{"formula": "TlCd2InF8", "sg": "P2/m, monoclinic", "xc": "r2SCAN meta-GGA", "volume of the unit cell (12 atoms) [Å³]": 193.4}
{"formula": "CsLiCe2S4", "sg": "Cmcm", "xc": "r2SCAN+rVV10", "volume of the unit cell (32 atoms) [Å³]": 865.3}
{"formula": "ScPd9Au2", "sg": "P4/mmm, tetragonal", "xc": "r2SCAN meta-GGA", "volume of the unit cell (12 atoms) [Å³]": 187.1, "volume per atom [Å³]": 15.59}
{"formula": "PdPt", "sg": "P-3m1", "xc": "PET-OMat-S (machine-learned potential)", "volume of the unit cell [Å³]": 61.99, "number of formula units Z": 2}
{"formula": "TlCu4S3", "sg": "P4/mmm, tetragonal", "xc": "r2SCAN meta-GGA", "volume of the unit cell (8 atoms) [Å³]": 140.0}
{"formula": "PbGeTe2", "sg": "R3m, rhombohedral", "xc": "DFT (PBE)", "volume of the unit cell (hexagonal axes) [Å³]": 378.0, "number of formula units Z": 3, "volume per atom [Å³]": 31.50}
{"formula": "AlB3N3Sb", "sg": "R3m, rhombohedral", "xc": "HSE06 hybrid DFT", "volume of the unit cell (hexagonal axes, Z = 3) [Å³]": 234.7, "volume per atom [Å³]": 9.778}
{"formula": "Tl3CdSbO5", "sg": "P-1, triclinic", "xc": "r2SCAN+rVV10", "volume of the unit cell [Å³]": 353.0, "number of atoms in the cell": 20}
{"formula": "YP (yttrium phosphide)", "sg": "I4/mmm, tetragonal", "xc": "DFT (PBEsol)", "volume of the unit cell [Å³]": 87.93, "number of atoms in the cell": 4}
{"formula": "In4AlN3As2", "sg": "Cm", "xc": "PET-OMAD-S (machine-learned potential)", "volume of the unit cell (Z = 2) [Å³]": 367.3}
{"formula": "RbK3Nb3SbO12", "sg": "R3m, rhombohedral", "xc": "r2SCAN meta-GGA", "volume of the unit cell (hexagonal axes) [Å³]": 774.6, "number of formula units Z": 3, "volume per atom [Å³]": 12.91}
{"formula": "TlAsSe2", "sg": "R3m", "xc": "HSE06 hybrid DFT", "volume of the unit cell (hexagonal axes, Z = 3) [Å³]": 312.1}